DFT results

Q: What does rVV10 give for SbSF [No. 62]?
A: The volume of the conventional unit cell is 231.7 Å³ and the number of formula units Z is 4.

Q: What does PET-OMAD-S+D3(BJ) (machine-learned potential) give for magnesium cadmium chloride (MgCdCl4) [No. 12]?
A: The volume of the conventional unit cell is 266.3 Å³ and the number of formula units Z is 2.

Task: estimate the PET-OMat-S (machine-learned potential) result for the K-Tl-In compound K2TlIn [No. 216].
Answer: conventional cell volume 558.0 Å³, number of atoms in the cell 16 and volume per atom 34.87 Å³

Task: estimate the DFT-PBE result for LiCoPdF6 [R3].
Answer: volume of the unit cell (hexagonal axes) 339.7 Å³, number of formula units Z 3 and volume per atom 12.58 Å³

Q: What does TM give for MoNb2CN2 [No. 38]?
A: The cell volume V (Z = 2) is 128.5 Å³.

Task: estimate the DFT-r2SCAN result for vanadium indium nitride (V2In2N) [No. 166].
Answer: unit cell volume (hexagonal axes) 235.9 Å³ and number of formula units Z 3

Q: What does HISS give for lanthanum scandium selenide (LaScSe2) [No. 160]?
A: The unit cell volume (hexagonal axes) is 289.8 Å³ and the number of formula units Z is 3.

Task: estimate the WC result for NaRhBr6 [R-3].
Answer: volume of the conventional unit cell (hexagonal axes, Z = 3) 635.0 Å³ and volume per atom 26.46 Å³

Task: estimate the PET-MAD (a learned potential that was trained on r2SCAN), at its own relaxed structure and not DFT's result for C15 ScAl2 [Fd-3m].
Answer: volume of the conventional unit cell 427.4 Å³ and number of atoms in the cell 24

Q: What does MACE-MPA-0 (machine-learned potential) give for barium strontium manganese oxide (BaSrMn2O6) [No. 187] (remark: not the ground state)?
A: The cell volume V is 138.1 Å³, the number of atoms in the cell is 10 and the volume per atom is 13.81 Å³.

Task: estimate the DFT-r2SCAN result for cesium molybdenum bromide (CsMoBr4) [No. 10].
Answer: unit-cell volume (36 atoms) 1297 Å³

Task: estimate the DFT-PBEsol result for silver chromium tin sulfide (AgCrSnS4) [No. 10].
Answer: volume of the conventional unit cell (Z = 1) 140.7 Å³

Q: What does OFR2 give for rhodium nickel silicide (RhNiSi4) [No. 166]?
A: The volume of the unit cell (hexagonal axes, 18 atoms) is 251.2 Å³.

Q: What does SCAN+rVV10 give for Hg2I4BrCl [No. 1]?
A: The volume of the conventional unit cell (8 atoms) is 296.4 Å³ and the volume per atom is 37.05 Å³.

Q: What does DFT-r2SCAN give for rock-salt VC [No. 225]?
A: The unit cell volume is 71.20 Å³ and the number of formula units Z is 4.

Q: What does DFT-r2SCAN give for Cu2O [Fm-3m]?
A: The cell volume (12 atoms) is 132.0 Å³.

Task: estimate the revTPSS result for YAuAgAl [F-43m].
Answer: volume of the conventional unit cell (16 atoms) 307.0 Å³ and volume per atom 19.19 Å³

Task: estimate the DFT-PBEsol result for lanthanum platinum gallium nitride (LaPtGaN) [No. 129].
Answer: cell volume 137.9 Å³, number of atoms in the cell 8 and volume per atom 17.24 Å³

Task: estimate the DFT-PBE result for SrMg2Sb2 [C2/m] (remark: doubtful: the cell isn't fully relaxed).
Answer: unit cell volume (10 atoms) 313.6 Å³

Task: estimate the DFT-PBE result for Ge2C [No. 164].
Answer: unit cell volume 94.94 Å³ and number of atoms in the cell 6

Task: estimate the DFT-r2SCAN result for the Ba-Ag-In-Sn compound BaAg2InSn [No. 44].
Answer: unit cell volume 271.8 Å³, number of atoms in the cell 10 and volume per atom 27.18 Å³

Task: estimate the PET-OMAD-S+D3(BJ) (machine-learned potential) result for Cd2Zn2SeTe3 [No. 5].
Answer: conventional cell volume 453.2 Å³ and number of atoms in the cell 16

Q: What does DFT-r2SCAN give for Be10O7N2 [No. 156]?
A: The volume of the conventional unit cell (Z = 1) is 130.3 Å³.

Q: What does DFT-PBEsol give for AuCu2 [I4/mmm]?
A: The cell volume V is 79.65 Å³ and the number of formula units Z is 2.